Simulation summary

Within SOGGA11, Ti4GaGeN2 [P-6m2] is found to have a unit cell volume of 106.4 Å³ and a number of atoms in the cell of 8.
Within r2SCAN+rVV10, ErCaTlBr$_6$ [#163] is found to have a conventional cell volume (18 atoms) of 635.8 Å³.
TaSb4 [C2/c] was studied in PET-OMat-S (machine-learned potential), where its cell volume (Z = 4) equals 577.7 Å³.
CuLaC$_2$ [#63] was studied in PET-OMat-S (machine-learned potential), where its unit-cell volume equals 224.1 Å³ and its number of atoms in the cell equals 16.
Within LDA, AuCuBa$_2$ [#194] is found to have a unit cell volume of 275.5 Å³ and a number of formula units Z of 2.
Hf3Ti3CN5 [P2/m] was studied in PET-MAD-S 1.6 (machine-learned potential), where its cell volume equals 129.5 Å³ and its number of atoms in the cell equals 12.
Within r2SCAN, YBaLiICl$_5$ [#1] is found to have a volume of the conventional unit cell (Z = 1) of 277.6 Å³ and a volume per atom of 30.85 Å³.
Within r2SCAN, D023-Ga$_3$Zr [#139] is found to have a unit-cell volume of 272.6 Å³ and a number of atoms in the cell of 16.
AgAuLu [#107] was studied in MACE-MPA-0 (machine-learned potential), where its volume of the unit cell (6 atoms) equals 121.3 Å³.
hexagonal TiB$_2$ was studied in LDA, where its cell volume equals 24.53 Å³ and its number of formula units Z equals 1.
Within MACE-MPA-0 (machine-learned potential), K$_3$Cs$_3$Sb$_2$ [#166] is found to have a unit cell volume (hexagonal axes) of 1396 Å³ and a number of formula units Z of 3.
Sn$_2$AgIn$_2$ [#164] was studied in SOGGA, where its conventional cell volume (Z = 1) equals 125.9 Å³.
Within r2SCAN+rVV10, RbKCuTaSe4 [F222] is found to have a unit-cell volume (Z = 8) of 1880 Å³.
Within r2SCAN, Gd4Th3O12 [P-1] is found to have a cell volume V of 295.1 Å³ and a number of formula units Z of 1.
Sc2AlGa3N6 [C2/m] was studied in SevenNet-l3i5 (machine-learned potential), where its unit-cell volume (Z = 2) equals 245.0 Å³ and its volume per atom equals 10.21 Å³.
Within r2SCAN, Nb$_7$Zr [#123] is found to have a cell volume of 148.7 Å³, a number of formula units Z of 1 and a volume per atom of 18.59 Å³.